DFT results

BST 50/50 (BaSrTi₂O₆) [Pm]; PBEsol; volume of the unit cell: 123.0 Å³; number of atoms in the cell: 10
MgSb2O5 [Cmcm]; MACE-MPA-0 (machine-learned potential); volume of the conventional unit cell (32 atoms): 461.3 Å³
rock-salt ZrN [Fm-3m]; PBE+D3; cell volume V (8 atoms): 94.72 Å³
SrZn(CO3)2 [R-3]; r2SCAN; cell volume V (hexagonal axes): 346.8 Å³; number of formula units Z: 3
In₄GaAs₂N₃ [C2/m]; r2SCAN; volume of the unit cell (20 atoms): 332.2 Å³; volume per atom: 16.61 Å³
Zn₅Ga₄Al [Pmmn]; r2SCAN; conventional cell volume: 331.6 Å³; number of formula units Z: 2
scandium sesquioxide (Sc₂O₃) [R3̄c]; rigid-ion Morse (force field); unit cell volume (hexagonal axes, 30 atoms): 352.3 Å³
Sb₃Te₄ [Cmmm]; HSE06; unit cell volume (Z = 2): 466.0 Å³; volume per atom: 33.29 Å³
C₅H₇N₃OS [P1̄]; r²SCAN+rVV10; unit cell volume (34 atoms): 325.4 Å³; volume per atom: 9.570 Å³
RuWO₄ [P2₁2₁2]; r²SCAN+U; unit cell volume: 126.0 Å³; number of formula units Z: 2
KNaSe [F4̄3m]; PBEsol+D3(BJ); cell volume (Z = 4): 360.9 Å³
Mo₂Co [I4/mcm]; PET-OMat-S (machine-learned potential); unit-cell volume (12 atoms): 167.8 Å³